Simulation summary

Formula  Space group  System  Functional  Remark  Result
Sr2CoO4  No. 59  -  r2SCAN+U  -  spontaneous magnetization 0.38 T; DOS spin polarization at EF 100 %
FrKNaSb  No. 164  -  PET-MAD-S 1.6 (machine-learned potential)  -  GH 9.40 GPa; Hill-averaged Young's modulus 21.93 GPa; elastic stiffness coefficient c11 25.62 GPa; elastic stiffness coefficient c12 6.55 GPa; elastic stiffness coefficient c13 1.54 GPa; elastic stiffness coefficient c33 28.10 GPa
Zn3(AsO4)2  P21/c  -  r²SCAN  -  rms atomic displacement of zinc per Cartesian direction at 298 K 0.097 Å; rms atomic displacement of arsenic per Cartesian direction at 298 K 0.074 Å; rms atomic displacement of oxygen per Cartesian direction at 298 K 0.104 Å
PdSO4  No. 15  -  r2SCAN with HSE06 band edges  only lower bounds  p-type Fermi-level pinning energy relative to the valence band maximum -0.35 eV; n-type doping limit below the CBM 0.33 eV
HgZn4S2Te3  No. 160  -  GGA-PBEsol  -  formation energy -0.42 eV/atom
LSO (Lu2SiO5)  -  As substitutional on Si, in the growth regime where the defect forms most readily  r2SCAN with HSE06 band edges  -  formation energy E_f of the defect with charge +1 for a Fermi level at the top of the valence band -2.40 eV; formation energy E_f of the defect with charge 0 for a Fermi level at the top of the valence band 2.02 eV; formation energy E_f of the defect with charge -1 for a Fermi level at the top of the valence band 5.59 eV; formation energy E_f of the defect with charge -2 for a Fermi level at the top of the valence band 11.25 eV; formation energy E_f of the defect with charge -3 for a Fermi level at the top of the valence band 16.27 eV
CoPtSbO6  No. 102  -  r2SCAN+U  -  average Co Bader charge 1.79 e; average Pt Bader charge 1.75 e; average Sb Bader charge 3.05 e; average O Bader charge -1.10 e
YPdPt6Al4  No. 119  -  r²SCAN  -  formation energy -1.07 eV/atom